First-principles data

## Pb<sub>4</sub>SrTe<sub>5</sub> (R-3m, No. 166), +0.8% biaxial strain in the (0001) plane
HSE06 results
calculated min. direct gap: 1.467 eV

## delta-AlO(OH) (Pmn2<sub>1</sub>, No. 31)
r2SCAN results
formation energy per atom: -2.47 eV/atom
observed: Al2O3(H2O) (phase not stated): formation enthalpy = -479 kcal/mol (298 K)

## Mg<sub>5</sub>Ag<sub>4</sub> (I4/mmm, No. 139)
r2SCAN results
first-neighbor distance r(Mg–Ag): 2.82 Å

## TiPtSi (F-43m)
LDA results
V/N: 16.3 Å³/atom

## GdNpSe<sub>4</sub> (Imm2, No. 44)
r2SCAN+rVV10 results
size of the spin moment per gadolinium atom with spin-orbit interaction included: 6.96 μB
size of the spin moment per neptunium atom with spin-orbit interaction included: 3.08 μB

## LaY5Au4 (P4/mmm)
r2SCAN results
spectral reflectance R(λ) at 450 nm: 44 %
spectral reflectance R(λ) at 550 nm: 53 %
spectral reflectance R(λ) at 633 nm: 59 %
spectral reflectance R(λ) at 650 nm: 60 %

## insoluble anhydrite (CaSO<sub>4</sub>)
r2SCAN shifted to the HSE06 gap results
long-wavelength index of refraction: 1.62
high-frequency dielectric constant: 2.63
refractive index at a wavelength of 589 nm: 1.63
Δn (long-wavelength limit): 0.040
birefringence Δn at 589 nm: 0.042
Abbe number: 81
observed: refractive index = 1.576 (at 589 nm), electronic permittivity = 2.5 (anhydrite, polycrystal, at optical frequencies), size of the birefringence = 0.044 (anhydrite, single crystal, average value for the natural mineral)

## glassy (HfO<sub>2</sub>)<sub>0.617</sub>(Sc<sub>2</sub>O<sub>3</sub>)<sub>0.143</sub>(ZrO<sub>2</sub>)<sub>0.24</sub>
r2SCAN+rVV10 results
remark: a learned potential made the glass
Cahill minimum lattice thermal conductivity at room temperature: 0.99 W/m-K
high-temperature k<sub>min</sub> from the Cahill model: 1.1 W/m-K
longitudinal sound speed c<sub>L</sub>: 5.29 km/s
v<sub>T</sub>: 2.70 km/s

## chalcopyrite ZnSiP<sub>2</sub>, Zn 2p3/2 XPS peak
HSE06 results
VBM-referenced binding energy (BE): 1018.19 eV

## CaAuBi<sub>2</sub> (I4/mmm, No. 139)
r2SCAN+rVV10 results
real permittivity ε′ at 633 nm: -6.2
dielectric loss factor ε″ at 633 nm wavelength: 17

## Bi<sub>2</sub>Sn<sub>2</sub>Se<sub>5</sub> (P-3m1, No. 164), conduction-band electrons
HSE06+SOC results
peak thermoelectric power factor per relaxation time at room temperature for a thermopower magnitude of 100 μV/K or more: 1.6 ×10¹⁰ W/(m K² s)
peak thermoelectric power factor per relaxation time at 600 K for a thermopower magnitude of 100 μV/K or more: 6.1 ×10¹⁰ W/(m K² s)
peak thermoelectric power factor per relaxation time at 900 K for a thermopower magnitude of 100 μV/K or more: 10 ×10¹⁰ W/(m K² s)

## Pb<sub>4</sub>S<sub>2</sub>SeTe (I-42m, No. 121)
PBEsol results
remark: without LO-TO splitting
highest phonon wavenumber at q = 0 (without LO–TO splitting): 189 cm⁻¹